DFT results

r²SCAN predicts that orthorhombic V₃GeC [#63] has an isochoric molar heat capacity at 50 K of 11.5 J/(mol K), an isochoric molar heat capacity at 100 K of 44.5 J/(mol K), an isochoric molar heat capacity at 200 K of 84.0 J/(mol K), an isochoric molar heat capacity at 298 K of 101.0 J/(mol K), an isochoric molar heat capacity at 600 K of 117.5 J/(mol K) and an isochoric molar heat capacity at 1000 K of 122.0 J/(mol K).
PBEsol+DMFT predicts that NbWSe2Te2 [P3m1] has a Sommerfeld parameter γ of 11.346 mJ/(mol K²).
r²SCAN predicts that rhombohedral CuIn₂SbO₆ [#146] has an energy above the ground-state hull of 92 meV/atom, a crystal binding energy relative to isolated atoms of 4.31 eV per atom, a D(EF) of 0.13 per eV per atom, a bare Sommerfeld coefficient of 3.1 mJ/(mol K²), a mass per unit volume of 6.77 g/cc and a heat of formation with spin-orbit effects included of -1.476 eV per atom.
r²SCAN predicts that tetragonal intermetallic La₅Ni₂Ag [#140] has an energy above the ground-state hull of 27 meV/atom, a crystal binding energy relative to isolated atoms of 4.18 eV per atom, a D(EF) of 0.93 per eV per atom, a bare Sommerfeld coefficient of 17.60 mJ/(mol K²) and a mass per unit volume of 6.94 g/cc.
PBEsol+DMFT gives cubic intermetallic Pd₃In [#221] a Sommerfeld parameter γ of 4.728 mJ/(mol K²).
r²SCAN predicts that orthorhombic intermetallic Ba₈InAl₂ [#71] has an energy above the ground-state hull of 66 meV/atom, a crystal binding energy relative to isolated atoms of 2.51 eV per atom, a D(EF) of 0.48 per eV per atom, a bare Sommerfeld coefficient of 12.4 mJ/(mol K²) and a mass per unit volume of 4.41 g/cc.
r²SCAN gives monoclinic intermetallic Mg₃PdZn [#12] an energy above the ground-state hull of 58 meV/atom, a crystal binding energy relative to isolated atoms of 2.47 eV per atom, a D(EF) of 0.27 per eV per atom, a bare Sommerfeld coefficient of 3.25 mJ/(mol K²) and a mass per unit volume of 4.65 g/cc.
r²SCAN+rVV10 predicts that amorphous Ge6S57Se37 (remark: a learned potential made the glass) has a vibrational entropy (300 K) of 4.45 k_B per atom and a zero-point energy of 35.9 meV/atom.
r²SCAN, quasi-harmonic to first order, at constant pressure, with the electrons' part, if any gives VO2(B) (VO2) [C2/m] a Cp(300 K) from r2SCAN of 57.6 J/(mol K). In experiments on V2O4 (P21/c), the heat capacity is 28.3 cal/(mol K) (298 K).
PBEsol+DMFT predicts that cubic vanadium metal (V) [#223] has a Sommerfeld parameter γ of 2.977 mJ/(mol K²). When V (Im-3m) is measured, the Sommerfeld coefficient is 9.3 mJ/(mol K²) (low-temperature heat capacity).
PBEsol+DMFT gives CsCl-type CoSi [Pm-3m] (+2.25% shear strain between [001] and [110]) a Sommerfeld parameter γ of 6.634 mJ/(mol K²). Experiment gives unstrained CoSi (P213) a Sommerfeld coefficient of 1.3 mJ/(mol K²).
r²SCAN predicts that amorphous Zr-Ta-Si (25 at.% Ta and 20 at.% Si, balance Zr) (remark: a learned potential made the glass) has a total DOS at the Fermi level of 0.82 per eV per atom and a bare Sommerfeld coefficient of 2.3 ×10⁻⁴ k_B/K per atom.
PBEsol+DMFT gives trigonal intermetallic Ni₂In₃ [#164] a Sommerfeld parameter γ of 4.930 mJ/(mol K²).
r²SCAN gives tetragonal tantalum rhodium antimonide Ta₄Rh₅Sb₅ [#82] a S_vib at 50 K of 41 J/(mol K), a S_vib at 100 K of 151 J/(mol K), a S_vib at 200 K of 342 J/(mol K), a S_vib at 298 K of 469 J/(mol K), a S_vib at 600 K of 706 J/(mol K) and a S_vib at 1000 K of 883 J/(mol K).
r²SCAN gives monoclinic intermetallic MgPd₄Sn₅ [#12] an energy above the ground-state hull of 64 meV/atom, a crystal binding energy relative to isolated atoms of 3.86 eV per atom, a D(EF) of 0.35 per eV per atom, a bare Sommerfeld coefficient of 8.3 mJ/(mol K²), a mass per unit volume of 8.47 g/cc and a heat of formation with spin-orbit effects included of -0.408 eV per atom.
r²SCAN gives hexagonal silver niobium vanadium sulfide Ag₂NbVS₄ [#187] an energy above the ground-state hull of 16 meV/atom, a crystal binding energy relative to isolated atoms of 4.46 eV per atom, a D(EF) of 0.06 per eV per atom, a bare Sommerfeld coefficient of 1.20 mJ/(mol K²) and a mass per unit volume of 5.49 g/cc.